{"formula": "zinc-blende magnesium telluride", "xc": "GGA-PBEsol", "volume of the conventional unit cell (Z = 4) [Å³]": 267.2}
{"formula": "KEuP3O9", "sg": "P-6c2, No. 188", "xc": "r2SCAN meta-GGA", "volume of the conventional unit cell (28 atoms) [Å³]": 445.5, "volume per atom [Å³]": 15.91}
{"formula": "Sc3Cu3Zn8", "sg": "Immm, No. 71", "xc": "r2SCAN meta-GGA", "volume of the conventional unit cell [Å³]": 431.8, "number of atoms in the cell": 28}
{"formula": "Ca3Ir2Ge3", "sg": "Cmcm", "xc": "r2SCAN meta-GGA", "volume of the conventional unit cell (32 atoms) [Å³]": 672.0}
{"formula": "NaGaH3", "sg": "P-3, No. 147", "xc": "r2SCAN meta-GGA", "volume of the conventional unit cell (Z = 2) [Å³]": 147.6, "volume per atom [Å³]": 14.76}
{"formula": "La6IrO12", "sg": "R-3, No. 148", "xc": "MACE-MPA-0+D3(BJ) (machine-learned potential)", "volume of the conventional unit cell (hexagonal axes) [Å³]": 908.4, "number of atoms in the cell": 57}
{"formula": "Mg2Hg2Te3Se", "sg": "Fmm2, No. 42", "xc": "B3LYP+SOC", "volume of the conventional unit cell [Å³]": 1093, "number of formula units Z": 4}
{"formula": "In2AlN3", "sg": "Cmc21", "xc": "PET-OMat-S+D3(BJ) (machine-learned potential)", "volume of the conventional unit cell [Å³]": 328.4, "number of formula units Z": 4, "volume per atom [Å³]": 13.68}
{"formula": "Ca2Rh3As", "sg": "R-3m, No. 166", "xc": "HSE06 hybrid DFT", "volume of the conventional unit cell (hexagonal axes) [Å³]": 313.5, "number of formula units Z": 3}
{"formula": "Ho2Sb5", "sg": "P21/m, No. 11", "xc": "r2SCAN+rVV10", "volume of the conventional unit cell (Z = 4) [Å³]": 777.0}
{"formula": "Hf4Os3Zn", "sg": "P4/mmm, No. 123", "xc": "r2SCAN meta-GGA", "volume of the conventional unit cell [Å³]": 137.7, "number of atoms in the cell": 8}
{"formula": "Zn2Cd2SeTe3", "sg": "C2, No. 5", "xc": "MACE-MPA-0 (machine-learned potential)", "volume of the conventional unit cell (16 atoms) [Å³]": 501.5}
{"formula": "AuInO2", "sg": "R-3m, No. 166", "xc": "HSE06 hybrid DFT", "volume of the conventional unit cell (hexagonal axes) [Å³]": 176.9, "number of formula units Z": 3}
{"formula": "Y2Mn2O5", "sg": "P-3m1, No. 164", "xc": "r2SCAN+U", "volume of the conventional unit cell [Å³]": 119.2, "number of atoms in the cell": 9}
{"formula": "Si5GeSb8", "sg": "Pm, No. 6", "xc": "PET-OMAD-S (machine-learned potential)", "volume of the conventional unit cell [Å³]": 438.3, "number of atoms in the cell": 14, "volume per atom [Å³]": 31.31}
{"formula": "MgLaCuP2", "sg": "P3m1", "xc": "PET-MAD-S 1.6 (machine-learned potential)", "volume of the conventional unit cell [Å³]": 103.4, "number of atoms in the cell": 5}